Calculated properties

- Cs₂PbHg₂Te₄ (C2/m): r²SCAN + spin-orbit coupling valence-band spin splitting 0.00 meV, linear-in-k valence-band spin-splitting parameter 0.00 eV Å, CB spin splitting 0.00 meV, SOC-induced spin-splitting parameter α (conduction band) 0.00 eV Å
- Ba₂NiPtN (P4/mmm): r²SCAN Ba-5d N(EF) per eV per Ba atom 0.21, Ni-3d N(EF) per eV per Ni atom 0.59, Pt-5d N(EF) per eV per Pt atom 0.072, N-2p N(EF) per eV per N atom 0.36
- YAgGa₂ (Pnma): r²SCAN elastic stiffness constant C44 67.8 GPa, elastic stiffness constant C55 45.9 GPa, elastic stiffness constant C66 61.7 GPa
- In₅Ga₂As₂Sb₅ (Cm), Mg substituting for In (Mg_In) (site 3 of 5), 1 out of 15: rev-vdW-DF2 D(E) averaged from about 0.4 eV below to about 0.4 eV above EF 0.137 states/eV per atom
- ordered Hf₀.₅Ti₂.₅C (Pm): PET-OMat-S (machine-learned potential) arithmetic mean of the Voigt and Reuss shear moduli 50.53 GPa, VRH-averaged elastic modulus E 134.0 GPa, ν_VRH 0.327, aggregate compressional wave velocity VP 5.701 km/s, polycrystalline transverse sound velocity 2.894 km/s, Debye temperature (elastic) 389.8 K
- YPt₂B (P6₂22): r²SCAN R at λ = 450 nm 45 %, R at λ = 550 nm 49 %, R at λ = 633 nm 51 %, R at λ = 650 nm 50 %
- Zr2P2O (C2/m), -3% biaxial strain in the (100) plane, other dimensions held: r²SCAN+SOC calculated band gap 0.00 eV
- PdSi/InP (110): r²SCAN with HSE06 band edges (remark: this method failed a lab check: a barrier's change between two contacts on one III–V crystal; this method failed a lab check: a barrier's change between two nitrides or other such compounds on Si or Ge) Ec − EF at the interface 0.36 eV, EF − Ev at the interface 0.97 eV
- HfSe (I4₁md): r²SCAN density of states at the Fermi level with spin-orbit coupling 0.013 per eV per atom
- Cu₂GeSeS₂ (Imm2): r²SCAN minimum germanium–sulfur bond distance d_min 2.23 angstrom, minimum copper–sulfur bond distance d_min 2.27 angstrom, minimum copper–selenium bond distance d_min 2.46 angstrom
- C14H12MnNO3 (P-1): r²SCAN+rVV10 bulk-to-shear modulus ratio 2.32, longitudinal speed of sound 3.42 km/s, shear sound velocity 1.79 km/s, mean sound speed 2.00 km/s, ΘD 278 K, κL,min 0.85 W/m·K
- LaZnAsN (R3m): r²SCAN ρ(300 K) 73.3 μΩ·cm
- Zn₂NiSeO₆ (C2/c): r²SCAN+U volume per atom 10.5 Å³/atom
- V₄Cr₅ (C2/m): r²SCAN calculated band gap 0.00 eV
- Ba₃NF₃ (P2₁/m), F-on-N antisite defect (F_N), in equilibrium with the host's decomposition products: r²SCAN with HSE06 band edges (remark: further charges may be stable) energy of defect formation with the Fermi level at the gap centre 0.03 eV
- ordered AlSb₀.₁₂₅As₀.₈₇₅ (F4̄3m), interstitial H atom (Hᵢ), growth conditions most conducive to defect formation: r²SCAN with HSE06 band edges energy of defect formation with the Fermi level at the gap centre 1.73 eV
- SrGaGeH (P3m1), holes: r²SCAN + spin-orbit coupling (remark: The undoped crystal's own electrons and holes change the coefficient by 10 μV/K or more up to 10¹⁸ per cm³ at 900 K, and the second set's often at heavier doping and lower temperature too. Those values hang on the gap, and on giving electrons and holes the same relaxation time. r2SCAN usually makes a gap too narrow. HSE06 gives these bands a gap of 0.97 eV) maximum PF/τ at 300 K 6.3 ×10¹⁰ W/(m K² s), maximum PF/τ at 600 K 22 ×10¹⁰ W/(m K² s), maximum PF/τ at 900 K 46 ×10¹⁰ W/(m K² s)
- PbSnTe2 (P4/mmm), 119Sn Mössbauer spectrum: r²SCAN+rVV10 isomeric shift of Sn referred to CaSnO₃ or SnO₂ 3.55 mm/s, quadrupole splitting ΔEQ of Sn -0.01 mm/s, electric field gradient Vzz at Sn 0.146 ×10²¹ V/m², electric field gradient asymmetry η at the tin nucleus 0.00
- TiGeO4 (P-421m): HSE calculated band gap 3.26 eV
- PdCuZn₂ (P4/mmm): r²SCAN volume per atom 13.3 Å³/atom
- Ti₂FeNiSb₂ (R3m): r²SCAN effective e33 along the optimum direction 1.66 C m⁻², maximum longitudinal piezoelectric strain coefficient 11.3 pC/N, largest shear piezoelectric strain coefficient 20.1 pC/N, unsigned hydrostatic piezo coefficient dh 1.3 pC/N, largest longitudinal piezoelectric voltage constant 36.8 mV m/N, max. thickness-mode k² 3.9 %
- amorphous Si50N39H11 at 2.552 g/cm³: r²SCAN+rVV10 (remark: a learned potential made the glass; this method failed its lab check; its conductivities tend to be low) κAF at 100 K 0.422 W/m·K, κAF at 150 K 0.630 W/m·K, κAF at 200 K 0.777 W/m·K, κAF at 250 K 0.880 W/m·K, κAF at 400 K 1.05 W/m·K, κAF at 500 K 1.10 W/m·K
- BaPtF₆ (R3̄m): SevenNet-l3i5 (machine-learned potential) lowest optical phonon frequency at Γ (imaginary shown as negative) -27.42 1/cm
- La₄Cu₆MgS₁₀ (P1̄): r²SCAN electric field gradient Vzz at Mg 1.03 ×10²¹ V/m², electric field gradient asymmetry η at the magnesium nucleus 0.40, abs(CQ) for Mg 4.97 MHz, highest Mg NQR frequency 1.45 MHz